Simulation summary

Crystal & Symmetry & Case & Functional & Remark & Result \\
\hline
TiMoC & R3m & - & MACE-MPA-0 (machine-learned potential) & doubtful: the cell is unstable against strain in DFT & stiffness matrix element C11 371.9 GPa; stiffness matrix element C12 150.4 GPa; stiffness matrix element C13 125.6 GPa; stiffness matrix element C33 300.8 GPa; stiffness matrix element C44 0.94 GPa \\
hexagonal CuLa$_3$GeS$_7$ & P6$_3$ & - & r2SCANh & - & formation energy from the elements -1.86 eV per atom \\
ZrNbN & P3m1 & - & MACE-MPA-0 (machine-learned potential) & - & softest optical mode frequency at q = 0 (negative if unstable) 127.0 cm-1 \\
monoclinic NbTaO$_5$ & Cm & - & r2SCAN meta-GGA & - & electronic contribution to the dielectric constant 4.71 \\
tetragonal Re$_2$CsP$_2$ & I4/mmm & - & r2SCAN meta-GGA & - & calculated density 8.33 g/cc; cohesive energy per atom 4.84 eV per atom; total density of states (TDOS) at E$_F$ 0.50 per eV per atom \\
SrHf(BO3)2 & R-3 & - & PBEsol, quasi-harmonic to first order & - & average linear thermal expansion coefficient at 300 K (PBEsol) 5.1 ×10⁻⁶ K⁻¹; PBEsol mean coefficient of linear thermal expansion (CLTE) between 300 and 1000 K 6.2 ×10⁻⁶ K⁻¹; GGA-PBEsol mean Grüneisen coefficient at 300 K 0.66 \\
rammelsbergite (nickel diarsenide) & Pnnm & substitutional palladium on the nickel site (Pd$_{Ni}$), 1 in 8 & r2SCAN meta-GGA & - & unit-cell edge length b 5.813 Å; average nearest-neighbor distance at the 6-coordinate dopant site 2.482 Å; volumetric strain based on volume per atom 2.053 % \\
trigonal AlBeNaF$_6$ & P$\bar{3}$1c & - & HSE06 hybrid DFT & - & calculated smallest direct band-gap energy E$_g$,dir 10.63 eV \\
orthorhombic Zr$_2$PbSrO$_6$ & Pmm2 & - & DFT (PBE) & - & calculated direct band gap 3.364 eV \\
tetragonal Fe$_2$Sr$_3$O$_5$Br$_2$ & I4/mmm & - & r2SCAN+U & - & calculated density 4.97 g/cc; energy above the convex hull of competing phases -16 meV/atom \\
CdZn2S2Se & I-4m2 & (100) surface, 7.9 Å film & DFT-LDA & - & VBM depth below vacuum 5.90 eV \\
monoclinic CuLuSeS & P2$_1$/m & - & r2SCAN+D4 & - & V/N 20.8 A^3/atom \\